Computed values

* Tl2Cu2TiS4 (P42/mcm): r²SCAN net magnetization 0.0 μ_B/atom